DFT results

crystal, symmetry, method, result
Ti4TaAl5, "P4/mmm, #123", DFT (r2SCAN), product of resistivity and electron mean free path along the least favourable axis 16.2 ×10⁻¹⁶ Ω m²
Y8GaTe4S3, R-3m, r2SCAN+rVV10, product of resistivity and electron mean free path along the least favourable axis 93.1 ×10⁻¹⁶ Ω m²
HfZrCu, "Cmcm, #63", DFT (r2SCAN), product of resistivity and electron mean free path along the least favourable axis 25.4 ×10⁻¹⁶ Ω m²
PdAl4Ge, I41/amd, DFT (r2SCAN), product of resistivity and electron mean free path along the least favourable axis 25.1 ×10⁻¹⁶ Ω m²
Pd4Cu2B, "C2/m, #12", DFT (r2SCAN), product of resistivity and electron mean free path along the least favourable axis 11.7 ×10⁻¹⁶ Ω m²
ZrTi2N4, "Cmcm, #63", DFT (r2SCAN), product of resistivity and electron mean free path along the least favourable axis 163 ×10⁻¹⁶ Ω m²
Ta4NbSn, "C2/m, #12", DFT (r2SCAN), product of resistivity and electron mean free path along the least favourable axis 21.4 ×10⁻¹⁶ Ω m²
Ni2VSe4, "C2/m, #12", DFT (r2SCAN), product of resistivity and electron mean free path along the least favourable axis 87.3 ×10⁻¹⁶ Ω m²
ScTi2PtN, "I4/mcm, #140", DFT (r2SCAN), product of resistivity and electron mean free path along the least favourable axis 37.5 ×10⁻¹⁶ Ω m²
HfNb2Ru5B2, Cmmm, DFT (r2SCAN), product of resistivity and electron mean free path along the least favourable axis 55.0 ×10⁻¹⁶ Ω m²
MgAgIn2, "R-3m, #166", DFT (r2SCAN), product of resistivity and electron mean free path along the least favourable axis 15.8 ×10⁻¹⁶ Ω m²
Sr3Pt3Al, "Cmcm, #63", DFT (r2SCAN), product of resistivity and electron mean free path along the least favourable axis 43.0 ×10⁻¹⁶ Ω m²
FeCu, Cmme, DFT (r2SCAN), product of resistivity and electron mean free path along the least favourable axis 33.0 ×10⁻¹⁶ Ω m²
In2Sn7, "P-31m, #162", DFT (r2SCAN), product of resistivity and electron mean free path along the least favourable axis 9.65 ×10⁻¹⁶ Ω m²
La2Zn2Ge, "C2/m, #12", DFT (r2SCAN), product of resistivity and electron mean free path along the least favourable axis 83.3 ×10⁻¹⁶ Ω m²
V2Ru3Ir3, "P-6m2, #187", DFT (r2SCAN), product of resistivity and electron mean free path along the least favourable axis 12.3 ×10⁻¹⁶ Ω m²
Ba2Ga3Si, "P-6m2, #187", DFT (r2SCAN), product of resistivity and electron mean free path along the least favourable axis 141 ×10⁻¹⁶ Ω m²
Zr4Ga3, "P6/mmm, #191", DFT (r2SCAN), product of resistivity and electron mean free path along the least favourable axis 26.4 ×10⁻¹⁶ Ω m²
ScMn2GeC, "Cmcm, #63", DFT (r2SCAN), product of resistivity and electron mean free path along the least favourable axis 74.4 ×10⁻¹⁶ Ω m²
Ba2Pd2Bi3, "Cmcm, #63", r2SCAN+rVV10, product of resistivity and electron mean free path along the least favourable axis 76.5 ×10⁻¹⁶ Ω m²
MoRh2Zn, P4/mmm, DFT (r2SCAN), product of resistivity and electron mean free path along the least favourable axis 9.08 ×10⁻¹⁶ Ω m²
V12Pt3Si, "Pmmm, #47", DFT (r2SCAN), product of resistivity and electron mean free path along the least favourable axis 21.3 ×10⁻¹⁶ Ω m²
TaPd2Se3, P21/m, r2SCAN+rVV10, product of resistivity and electron mean free path along the least favourable axis 132 ×10⁻¹⁶ Ω m²
LaCoP, "I41md, #109", DFT (r2SCAN), product of resistivity and electron mean free path along the least favourable axis 233 ×10⁻¹⁶ Ω m²; charge-current spin polarization P_j -72 %